Simulation summary

r²SCAN run on Mg3Zn2 [Immm] finished: E above hull = 39 meV/atom, atomisation energy per atom = 1.68 eV per atom, density of states at the Fermi level = 0.27 per eV per atom, bare Sommerfeld coefficient = 3.20 mJ/(mol K²), crystal density = 3.55 g/cm^3
r²SCAN run on Sc2WIr5B2 [P4/mbm] finished: E above hull = 70 meV/atom, atomisation energy per atom = 7.11 eV per atom, density of states at the Fermi level = 0.51 per eV per atom, bare Sommerfeld coefficient = 12.1 mJ/(mol K²), crystal density = 15.11 g/cm^3, E_form (SOC) = -0.699 eV per atom
r2SCAN+U, quasi-harmonic to first order, at constant pressure, with the electrons' part, if any run on Na4Cu3FeO8 [R-3m] finished: CP (r²SCAN+U, T = 300 K) = 330 J/(mol K)
r2SCAN+U run on monoclinic ScNiF5 [C2/c, monoclinic] finished: CV,m at 50 K = 25.2 J/(mol K), CV,m at 100 K = 70.0 J/(mol K), CV,m at 200 K = 122.5 J/(mol K), CV,m at 298 K = 145.6 J/(mol K), CV,m at 600 K = 165.9 J/(mol K), CV,m at 1000 K = 171.5 J/(mol K)
r²SCAN run on NdFe4P12 [Im-3] finished: E above hull = 15 meV/atom, density of states at the Fermi level = 0.37 per eV per atom, bare Sommerfeld coefficient = 15.0 mJ/(mol K²), crystal density = 5.20 g/cm^3
r2SCAN+rVV10 run on Ca2CoSi [R3m] finished: E above hull = 159 meV/atom, atomisation energy per atom = 3.82 eV per atom, density of states at the Fermi level = 0.80 per eV per atom, bare Sommerfeld coefficient = 7.52 mJ/(mol K²), crystal density = 2.71 g/cm^3
r2SCAN+U run on wolframite nickel(II) tungstate (NiWO4) finished: CV,m at 50 K = 13.2 J/(mol K), CV,m at 100 K = 42.0 J/(mol K), CV,m at 200 K = 85.2 J/(mol K), CV,m at 298 K = 109.8 J/(mol K), CV,m at 600 K = 136.2 J/(mol K), CV,m at 1000 K = 144.6 J/(mol K) [measured: heat capacity 29.1 cal/(mol K)]
r²SCAN run on rock-salt lutetium mononitride (LuN) finished: vibrational entropy at 50 K = 3.6 J/(mol K), vibrational entropy at 100 K = 13.4 J/(mol K), vibrational entropy at 200 K = 32.4 J/(mol K), vibrational entropy at 298 K = 47.4 J/(mol K), vibrational entropy at 600 K = 78.8 J/(mol K), vibrational entropy at 1000 K = 103.4 J/(mol K)
r²SCAN run on hexagonal TaInSe2 [P-6m2, hexagonal] finished: E above hull = 24 meV/atom, atomisation energy per atom = 4.57 eV per atom, density of states at the Fermi level = 0.36 per eV per atom, bare Sommerfeld coefficient = 3.44 mJ/(mol K²), crystal density = 8.28 g/cm^3, E_form (SOC) = -0.716 eV per atom
PBEsol+DMFT run on NiCoGa2 [P4/mmm] finished: coefficient of the T-linear term in the electronic heat capacity = 6.640 mJ/(mol K²)
PBEsol+DMFT run on orthorhombic V5Mo [Cmmm, orthorhombic] finished: coefficient of the T-linear term in the electronic heat capacity = 24.576 mJ/(mol K²)
r²SCAN run on In12Ga3Sn [Pmmm] finished: atomisation energy per atom = 2.47 eV per atom, density of states at the Fermi level = 0.44 per eV per atom, bare Sommerfeld coefficient = 16.5 mJ/(mol K²), crystal density = 7.11 g/cm^3, E_form (SOC) = 0.061 eV per atom
r²SCAN run on hexagonal In3AgPd2Y3 [P-62m, hexagonal] finished: E above hull = 0.0 meV/atom, atomisation energy per atom = 4.18 eV per atom, density of states at the Fermi level = 0.51 per eV per atom, bare Sommerfeld coefficient = 10.89 mJ/(mol K²), crystal density = 7.76 g/cm^3
r²SCAN run on orthorhombic Zn3Ni2Sr [Cmcm, orthorhombic] finished: E above hull = 0.0 meV/atom, atomisation energy per atom = 2.85 eV per atom, density of states at the Fermi level = 0.42 per eV per atom, bare Sommerfeld coefficient = 5.94 mJ/(mol K²), crystal density = 6.59 g/cm^3
r2SCAN+rVV10 run on BaZrSe3 [C2221] finished: E above hull = 74 meV/atom, atomisation energy per atom = 5.15 eV per atom, density of states at the Fermi level = 0.02 per eV per atom, bare Sommerfeld coefficient = 0.25 mJ/(mol K²), crystal density = 5.47 g/cm^3
r²SCAN run on tetragonal Ga3Ir4ZrY2 [P-4m2, tetragonal] finished: E above hull = 65 meV/atom, atomisation energy per atom = 5.94 eV per atom, density of states at the Fermi level = 0.44 per eV per atom, bare Sommerfeld coefficient = 10.4 mJ/(mol K²), crystal density = 11.01 g/cm^3, E_form (SOC) = -0.833 eV per atom
PBEsol+DMFT at 600 K with a fixed double counting run on monoclinic FeMn2V8 [C2/m, monoclinic] finished: minimum of the magnetic-ion character at the VBM and at the CBM (DMFT, 0 if gapless or if the gap is set by a wide band) = 0.00 %, electronic heat capacity coefficient by DMFT = 21.0 mJ/(mol K²)
r²SCAN run on monoclinic In2ZnY2 [C2/m, monoclinic] finished: E above hull = 33 meV/atom, atomisation energy per atom = 3.47 eV per atom, density of states at the Fermi level = 0.44 per eV per atom, bare Sommerfeld coefficient = 5.20 mJ/(mol K²), crystal density = 6.35 g/cm^3
r²SCAN run on monoclinic Sr3Ba2Si4 [P2_1/c, monoclinic] finished: E above hull = 27 meV/atom, atomisation energy per atom = 3.62 eV per atom, density of states at the Fermi level = 0.49 per eV per atom, bare Sommerfeld coefficient = 10.53 mJ/(mol K²), crystal density = 3.68 g/cm^3
r²SCAN run on tetragonal Ca6As2ON [P4/mmm, tetragonal] finished: E above hull = 102 meV/atom, atomisation energy per atom = 4.14 eV per atom, density of states at the Fermi level = 0.27 per eV per atom, bare Sommerfeld coefficient = 6.3 mJ/(mol K²), crystal density = 3.35 g/cm^3
r²SCAN run on calcium ferrite-type magnesium aluminum oxide (MgAl2O4) finished: vibrational entropy at 50 K = 1.4 J/(mol K), vibrational entropy at 100 K = 9.8 J/(mol K), vibrational entropy at 200 K = 45.5 J/(mol K), vibrational entropy at 298 K = 85.4 J/(mol K), vibrational entropy at 600 K = 182.7 J/(mol K), vibrational entropy at 1000 K = 266.0 J/(mol K) [measured: MgAl2O4 (cubic, Fd-3m): standard entropy 81 J/(mol K)]
r2SCAN+rVV10 run on trigonal Pu2NaCs3Cl9 [P-3m1, trigonal] finished: E above hull = 5 meV/atom, atomisation energy per atom = 3.91 eV per atom, density of states at the Fermi level = 0.33 per eV per atom, bare Sommerfeld coefficient = 11.9 mJ/(mol K²), crystal density = 4.18 g/cm^3, E_form (SOC) = -2.372 eV per atom
r²SCAN run on hexagonal Sn2Ni4YCa [P-6m2, hexagonal] finished: E above hull = 68 meV/atom, atomisation energy per atom = 4.32 eV per atom, density of states at the Fermi level = 0.62 per eV per atom, bare Sommerfeld coefficient = 11.68 mJ/(mol K²), crystal density = 6.72 g/cm^3, E_form (SOC) = -0.402 eV per atom
r²SCAN run on tetragonal Pt9ZrMg2 [P4/mmm, tetragonal] finished: E above hull = 7 meV/atom, atomisation energy per atom = 5.82 eV per atom, density of states at the Fermi level = 0.73 per eV per atom, bare Sommerfeld coefficient = 20.6 mJ/(mol K²), crystal density = 16.9 g/cm^3, E_form (SOC) = -0.775 eV per atom